Computed values

crystal & symmetry & case & functional & remark & adsorption energy of CH3 by HSE06+D4 [eV] \\
\hline
Cu2CdSnTe3S & Cm & (010) surface & the study of adsorption in HSE06+D4 (starting from r2SCAN+rVV10's structures) & at this coverage & 1.80 \\